Computed values

Formula & Symmetry & System & Theory & Remark & Result \\
\hline
Lu2ZrO5 & C2/c, monoclinic & - & DFT (r2SCAN) & - & net magnetic moment μ 0.00 μB/atom \\
CaVO2 & I41/amd & - & r²SCAN+U & - & enthalpy of formation -2.67 eV atom⁻¹ \\
Na5SnP3 & P2_1/c, monoclinic & - & DFT (r2SCAN) & - & specific heat capacity at constant volume cV (T = 298 K) 0.646 J g⁻¹ K⁻¹ \\
Rb2TlCaBr5 & P4/mmm, tetragonal & - & r²SCAN+rVV10 & - & volume per atom 39.5 A^3/atom \\
BaRhAs2 & Cmcm & - & DFT (r2SCAN) & - & 5p-projected electron count per Ba site in the occupied bands 6.0; Ba 5p-band center vs. EF (occupied states) -13.22 eV; 4d-projected electron count per Rh site in the occupied bands 8.4; Rh 4d-band center vs. EF (occupied states) -2.65 eV; 4s-projected electron count per As site in the occupied bands 1.7; As 4s-band center vs. EF (occupied states) -10.94 eV \\
Y2Ni2Ag3 & Cmmm, orthorhombic & - & DFT (r2SCAN) & - & shear modulus 32.6 GPa; modulus of elasticity in tension 87.1 GPa; negative ratio of transverse to axial strain 0.33; mass density 7.78 g/cm3; bulk modulus 86.9 GPa; universal elastic anisotropy index 0.84 \\
hexagonal Mg (0001) on hexagonal MoS2 (0001) & - & - & r²SCAN+rVV10 & this method failed a lab check: work of separation & work of separation 0.68 J m⁻² \\
Cs3Au3P2 & R-3m & +2.25% uniaxial strain along [11-20], other dimensions held & hybrid DFT (HSE06) & - & lowest zone-center optical phonon frequency (negative if imaginary) 24.50 cm⁻¹ \\